With r2SCAN, we obtain for GdAl3(10-11) (space group R-3m) (top layer GdAl, then Gd) a work function of 3.1 eV.
Calculations on Sc4ZrPd5(101) (space group P4/mmm) (slab thickness = 9.5 Å) with HSE06 yield a work function of 3.6 eV.
With r2SCAN, we obtain for Sc4FeAl3(211) (space group Im-3m) a work function of 3.2 eV.
Calculations on ScMn2Al5(101) (space group I4/mmm) with r2SCAN yield a work function of 4.4 eV.
With HSE12s, we obtain for a (101) film of Ca2LaAu2 (about 8 Å thick (on the ordered crystal's own axes), with Sr for the outermost Ca) (remark: doubtful: this k-mesh is coarse for a metal) a work function of 2.8 eV.
Calculations on Hf4NbN4(001) (space group I4/m) with r2SCAN yield a work function of 2.9 eV.
With r2SCAN, we obtain for the (010) surface of K2N2F (space group C2/m) (3.8 Å film) a work function of 1.2 eV.
With r2SCAN, we obtain for LiRhIn2(111) (space group Fm-3m) a work function of 3.6 eV.